First-principles data

When monoclinic Y6C2OSe3 (C2/m, monoclinic) is calculated with DFT (r2SCAN), the unscreened intraband plasma energy is 3.45 eV, the minimum Drude plasma frequency over polarization directions is 2.74 eV, the lowest plasmon energy is 16.57 eV, the αs (opaque sample) is 66 %, the luminous transmittance of a 10 nm thick film is 55 % and the width of the hyperbolic frequency range is 0.12 eV.

When orthorhombic AlZn2Sc2 (Immm, orthorhombic) is calculated with DFT (r2SCAN), the unscreened intraband plasma energy is 4.27 eV, the minimum Drude plasma frequency over polarization directions is 3.28 eV, the lowest plasmon energy is 13.75 eV, the plasmonic FOM (−Re ε/Im ε) at 633 nm is 0.54, the αs (opaque sample) is 39 % and the luminous transmittance of a 10 nm thick film is 38 %.

We ran DFT (r2SCAN) on orthorhombic PtRh5Mo2 (Amm2, orthorhombic) and found that its unscreened intraband plasma energy is 4.15 eV, its minimum Drude plasma frequency over polarization directions is 3.96 eV, its lowest plasmon energy is 10.04 eV, its αs (opaque sample) is 32 %, its luminous transmittance of a 10 nm thick film is 6 % and its width of the hyperbolic frequency range is 0.00 eV.

We ran r²SCAN+rVV10 on triclinic AgI2Br4 (P1, triclinic) and found that its unscreened intraband plasma energy is 2.00 eV, its minimum Drude plasma frequency over polarization directions is 0.36 eV, its lowest plasmon energy is 4.54 eV, its onset of interband transitions is 0.38 eV, its width of the transparent region above the plasmon frequency is 0.06 eV and its αs (opaque sample) is 65 %.

We ran DFT (r2SCAN) on cubic Au2Na6O (Fm-3m, cubic) and found that its unscreened intraband plasma energy is 2.95 eV, its lowest plasmon energy is 2.08 eV, its onset of interband transitions is 0.44 eV, its width of the transparent region above the plasmon frequency is 0.00 eV, its plasmonic FOM (−Re ε/Im ε) at 633 nm is 0.63 and its αs (opaque sample) is 56 %.

We ran DFT (r2SCAN) on Sc6BiAs2Te3 (C2/m) and found that its unscreened intraband plasma energy is 2.45 eV, its minimum Drude plasma frequency over polarization directions is 1.94 eV, its lowest plasmon energy is 16.53 eV, its αs (opaque sample) is 61 %, its luminous transmittance of a 10 nm thick film is 43 % and its width of the hyperbolic frequency range is 0.02 eV.

We ran DFT (r2SCAN) on monoclinic Pd8SiP2 (C2/m, monoclinic) and found that its unscreened intraband plasma energy is 4.30 eV, its minimum Drude plasma frequency over polarization directions is 3.47 eV, its lowest plasmon energy is 16.95 eV, its plasmonic FOM (−Re ε/Im ε) at 633 nm is 0.08, its αs (opaque sample) is 43 % and its luminous transmittance of a 10 nm thick film is 26 %.

When orthorhombic AlZr2Si (Amm2, orthorhombic) is calculated with DFT (r2SCAN), the unscreened intraband plasma energy is 3.78 eV, the minimum Drude plasma frequency over polarization directions is 3.17 eV, the lowest plasmon energy is 16.86 eV, the αs (opaque sample) is 50 %, the luminous transmittance of a 10 nm thick film is 26 % and the width of the hyperbolic frequency range is 0.00 eV.

When Ti2Ru5AlB2 (P4/mbm) is calculated with DFT (r2SCAN), the unscreened intraband plasma energy is 3.64 eV, the minimum Drude plasma frequency over polarization directions is 2.50 eV, the lowest plasmon energy is 23.95 eV, the αs (opaque sample) is 45 %, the luminous transmittance of a 10 nm thick film is 17 % and the width of the hyperbolic frequency range is 0.00 eV.

When tetragonal PtFe2Ti (P4/mmm, tetragonal) is calculated with DFT (r2SCAN), the unscreened intraband plasma energy is 4.18 eV, the minimum Drude plasma frequency over polarization directions is 4.09 eV, the lowest plasmon energy is 11.83 eV, the αs (opaque sample) is 40 %, the luminous transmittance of a 10 nm thick film is 11 % and the width of the hyperbolic frequency range is 0.00 eV.

When NiPdCu2 (P4/mmm) is calculated with DFT (r2SCAN), the unscreened intraband plasma energy is 4.91 eV, the minimum Drude plasma frequency over polarization directions is 4.35 eV, the plasmonic FOM (−Re ε/Im ε) at 633 nm is 0.60, the αs (opaque sample) is 31 %, the luminous transmittance of a 10 nm thick film is 25 % and the width of the hyperbolic frequency range is 0.00 eV.

We ran DFT (r2SCAN) on BaPtAs2 (Cmcm) and found that its unscreened intraband plasma energy is 3.92 eV, its minimum Drude plasma frequency over polarization directions is 2.31 eV, its lowest plasmon energy is 12.39 eV, its αs (opaque sample) is 48 %, its luminous transmittance of a 10 nm thick film is 38 % and its width of the hyperbolic frequency range is 0.00 eV.